First-principles data

Calculations on SrAcMo2O8 in I-4m2 with r²SCAN+U shifted to the HSE06 gap yield a refractive index n (λ → ∞) of 2.02, an optical dielectric constant of 4.08, an optical constant n at 589 nm of 1.97, a long-wavelength birefringence of 0.127, a 589 nm birefringence of 0.126 and a direct-transition absorption onset at α = 1 × 10⁴ cm⁻¹ of 1.38 eV.
With r2SCAN, we obtain for Ti3Zn3C in Fd-3m, No. 227 a computed band-gap energy of 0.00 eV.